First-principles data

Compound  Symmetry  Method  Remark  Result
PdFeGaAl  P4mm  SevenNet-l3i5 (machine-learned potential)  -  cell volume V (4 atoms) 52.77 Å³
B1 Hf2 Ir6  No. 123  r2SCAN  -  cell volume V 130.8 Å³; number of atoms in the cell 9
Ag5 Li3  No. 123  r2SCAN  -  cell volume V (8 atoms) 140.0 Å³
Au1 Ge1 Lu1  No. 186  PET-OMAD-S (machine-learned potential)  -  cell volume V (6 atoms) 116.9 Å³; volume per atom 19.49 Å³
Cs1 O4 Os1 Rb1  No. 82  r2SCAN  -  cell volume V 376.2 Å³; number of atoms in the cell 14
h-BN-type zinc oxide  -  r²SCAN+SOC  -  cell volume V 45.27 Å³; number of formula units Z 2; volume per atom 11.32 Å³
Al1 Be6 Fe7  No. 123  r2SCAN  -  cell volume V 140.3 Å³; number of atoms in the cell 14
aluminum chloride  No. 12  PBE+D3(BJ)  -  cell volume V 353.7 Å³; number of formula units Z 4; volume per atom 22.11 Å³
Al1 Ga1 In2 Se6  No. 1  MACE-MPA-0 (machine-learned potential)  -  cell volume V 285.9 Å³; number of formula units Z 1
Cu2Sb-type manganese aluminum germanide  No. 129  rev-vdW-DF2  -  cell volume V 88.64 Å³; number of formula units Z 2; volume per atom 14.77 Å³
BaTiO3  Amm2  rigid-ion Morse (force field)  doubtful  cell volume V (Z = 2) 128.2 Å³
Al3PSb2  P3m1  PET-OMAD-S (machine-learned potential)  -  cell volume V (6 atoms) 155.9 Å³
K1 Li1 O1  No. 64  r2SCAN  -  cell volume V (Z = 8) 348.8 Å³
LuAl2GaN4  Cmmm  PBEsol  -  cell volume V 159.3 Å³; number of formula units Z 2
MgMoO3(SeO3)  P213  HSE06  -  cell volume V 558.0 Å³; number of formula units Z 4; volume per atom 15.50 Å³
C4 Hf5 O1  No. 71  MACE-MPA-0 (machine-learned potential)  -  cell volume V (20 atoms) 247.9 Å³
Al1 As1 B1 N1  No. 25  PBEsol  -  cell volume V (Z = 1) 48.66 Å³
dinickel boride  No. 140  r2SCAN  -  cell volume V 102.2 Å³; number of atoms in the cell 12
Sr3ScRu2O9  P21/c  r2SCAN  -  cell volume V 748.8 Å³; number of atoms in the cell 60; volume per atom 12.48 Å³
manganese disulfide  No. 136  PBEsol  -  cell volume V 93.53 Å³; number of formula units Z 2
Ag1 Cu1 Sr1 Te2  No. 119  PBEsol  -  cell volume V 250.0 Å³; number of atoms in the cell 10; volume per atom 25.00 Å³
SiGe  C2/m  PBE  -  cell volume V 530.1 Å³; number of formula units Z 12
NiAu8  I4/mmm  AM05  -  cell volume V 292.0 Å³; number of formula units Z 2
MgB2C2  Cmce  r2SCAN  -  cell volume V (80 atoms) 760.8 Å³